| crystal | space group | method | remark | formation energy referenced to the P4/mmm phases of Sr₂TiNbO₆ and Ba₂TiNbO₆ [meV per atom] |
|---|---|---|---|---|
| BaSrTiNbO₆ | Pmmm | DFT-LDA | doubtful: it includes the strain energy of another functional's geometry | 2.781 |